{"compound": "MgCd4Te5", "space_group": "I-4m2", "system": "Al on Mg's site, in the growth that favours it most", "method": "r²SCAN+rVV10 with HSE06 band edges", "defect formation enthalpy with the Fermi energy at midgap [eV]": -0.08}